Calculated properties

Y5Rh2Pt2 in Cmce / r2SCAN meta-GGA / DOS at the Fermi level (SOC included) 0.51 per eV per atom / E_coh (SOC) 5.56 eV/atom
Y₂NiPd in Pmn2₁ / r2SCAN meta-GGA / interband part of Im ε(ω) at a photon energy of 0.5 eV 45 / interband part of Im ε(ω) at a photon energy of 0.75 eV 51 / interband part of Im ε(ω) at a photon energy of 1 eV 32 / interband part of Im ε(ω) at a photon energy of 1.25 eV 27 / interband part of Im ε(ω) at a photon energy of 1.5 eV 23 / interband part of Im ε(ω) at a photon energy of 2 eV 18
ordered Mg₂In₀.₅Ga₀.₅PN₄ in Pm / r2SCAN meta-GGA / softest optical mode frequency at q = 0 (negative if unstable) 126.1 cm-1 / ⟨ε∞⟩ 4.525 / n_avg (long-wavelength limit, mean over directions) 2.127
tetradymite-type Bi₂TeSe₂ / G0W0@HSE06 with spin-orbit coupling / E_inv (G0W0, negative for inverted bands) 0.37 eV / G0W0 class margin 0.37 eV